Calculated properties

WC-type ZrTe, -3% uniaxial strain along [1-100] | v2-sregTM | electronic DOS in a window of about ±0.2 eV centered on the Fermi energy: 0.142 states/eV per atom
Ir$_2$P(111) [Fm$\bar{3}$m]/AlN(10$\bar{1}$0) [P6$_3$mc] stack, fit 2 | r2SCAN+rVV10 | shortest nearest-neighbour distance across the interface: 2.15 Å | interface dipole barrier: 0.525 eV
IrGa2 [Pnma] | r2SCAN meta-GGA | interband ε$_2$ at 3 eV: 19 | interband ε$_2$ at 5 eV: 14
GaPdIrMg [Pmmm] | r2SCAN meta-GGA | C$_{abs}$/V of a small sphere in water (400–700 nm): 21 μm²/μm³ | C$_{abs}$/V of a small sphere in water (700–1350 nm): 5.7 μm²/μm³
CrCoS$_3$ [P2$_1$/m] | r2SCAN meta-GGA | opposite-spin valence band edge below the VBM: 0.31 eV | spin splitting between the conduction band edges: 0.31 eV
MgZnGe2P4 [I-4] | PET-OMat-S (machine-learned potential) | elastic stiffness constant C$_{44}$: 51.30 GPa | highest phonon frequency at q = 0 for the cell used in the calculation: 386.0 cm^-1 | Hill-averaged Poisson ratio: 0.259 | polycrystalline longitudinal elastic wave velocity v$_l$: 5.882 km s⁻¹ | v$_t$ (polycrystal): 3.355 km s⁻¹ | elastic Debye temperature θ$_D$: 399.0 K
TaMgLaSrO$_6$ [Pc], calcium atom occupying a lanthanum lattice site (Ca$_{La}$) | r2SCAN with HSE06 band edges | acceptor ionization energy (0/-): 0.97 eV | (0/-) charge transition level below the CBM: 4.83 eV
WBi$_2$Ba$_3$O$_9$ [P$\bar{3}$c1] | r2SCAN meta-GGA | E above hull: 33 meV/atom | energy of cohesion: 5.34 eV/atom | crystallographic density D$_x$: 7.83 g/cc | ΔE$_f$ with SOC: -2.330 eV/atom
Y6Rh2Bi [Immm] | r2SCAN meta-GGA | number of electrons in occupied 4d states per Y atom: 2.0 | E$_F$-referenced center of mass of the occupied Y 4d partial DOS: -1.77 eV | number of electrons in occupied 4d states per Rh atom: 8.4 | E$_F$-referenced center of mass of the occupied Rh 4d partial DOS: -2.71 eV | number of electrons in occupied 6s states per Bi atom: 1.6 | E$_F$-referenced center of mass of the occupied Bi 6s partial DOS: -11.57 eV
Bi$_2$AuPd$_3$Sb$_6$ [R$\bar{3}$] | r2SCAN meta-GGA | unscreened intraband plasma energy: 3.38 eV | lowest plasmon excitation energy: 15.37 eV | plasmonic quality factor −ε$_1$/ε$_2$ at 633 nm: 0.09 | percentage of solar radiation absorbed by an opaque slab: 36 % | T$_{lum}$ (film thickness 10 nm): 13 % | width of the hyperbolic region: 0.00 eV
Zr$_3$Si$_3$N$_8$ [R$\bar{3}$m] | r2SCAN+rVV10 | computed band gap E$_g$: 1.37 eV
CuSe [F$\bar{4}$3m] | G0W0@r2SCAN | inelastic mean free path of electrons at 5 eV from one-shot GW: 4.3 nm | hot-hole lifetime at 2 eV (G0W0): 2.5 fs | hot-hole inelastic mean free path λ$_h$ at 2 eV from one-shot GW: 0.6 nm
La$_4$N$_2$S$_3$ [C2/c], -3% uniaxial strain along [010] | TASK | computed band gap E$_g$: 2.81 eV
CuLaSe$_2$ [P2$_1$/c], nitrogen atom occupying a selenium lattice site (N$_{Se}$), site 4e at 0.09 0.72 0.5, in the growth that favours it most | r2SCAN with HSE06 band edges | defect formation energy ΔH$_D$,q (q = +1, E$_F$ = E$_V$): 4.17 eV | defect formation energy ΔH$_D$,q (q = 0, E$_F$ = E$_V$): 3.66 eV | defect formation energy ΔH$_D$,q (q = -1, E$_F$ = E$_V$): 3.68 eV
GaTiMn$_2$ [Fm$\bar{3}$m] | r2SCAN meta-GGA | color coordinate L*: 76 | a* value: 2 | color parameter b*: 7 | C* value in CIELAB color space: 7
Zn3WN4 [Pmn21], O on N's site, site 2a at 0 0.83 0.15, in equilibrium with the phases into which the crystal would decompose | r2SCAN with HSE06 band edges | E$_{form}$ (E$_F$ at midgap): 0.17 eV
C$_{18}$H$_{16}$MnN$_5$O$_4$ [P$\bar{1}$] | r2SCAN+rVV10 | spacing between the uppermost valence band and the next one of like spin: 0.30 eV
Bi$_2$LaO$_4$Cl [P4/mmm] | r2SCAN meta-GGA | electron effective mass m*: 0.31 m₀
C9H24Cl2N2O [P-1] | r2SCAN+rVV10 | number of electrons in occupied 2p states per N atom: 3.7 | normalized first moment of the occupied N 2p projected density of states about the VBM: -6.76 eV | number of electrons in occupied 3p states per Cl atom: 5.7 | normalized first moment of the occupied Cl 3p projected density of states about the VBM: -0.31 eV
Fe$_3$Cl$_8$ [C2/m] | r2SCAN+U+rVV10 | computed direct band gap: 2.14 eV
ordered Hg$_{0.125}$Zn$_{0.875}$Se$_{0.125}$Te$_{0.875}$ [Pm], neutral mercury-on-zinc antisite defect (Hg$_{Zn}$) (site 2 of 7), 32-atom cell, from the pure elements | HSE06 hybrid DFT (remark: doubtful: it includes the strain energy of another functional's geometry) | defect formation enthalpy ΔH$_f$: 0.87 eV
Sr$_4$SbNTe [Cmcm] | r2SCAN+rVV10 | number of electrons in occupied 5s states per Te atom: 1.8 | normalized first moment of the occupied Te 5s projected density of states about the VBM: -11.42 eV | number of electrons in occupied 5p states per Te atom: 5.3 | normalized first moment of the occupied Te 5p projected density of states about the VBM: -3.13 eV
Bi$_2$IrSc$_4$ [I4/mcm] | r2SCAN meta-GGA | N(E$_F$) including spin-orbit coupling: 0.58 per eV per atom
Sr0.5Pb0.5SnO3/LaInO3 on LaInO3(001) | a dielectric-dependent hybrid + SOC (remark: this method failed a lab check: barrier for electrons) | CBO (LaInO$_3$ − Sr$_{0.5}$Pb$_{0.5}$SnO$_3$): 1.305 eV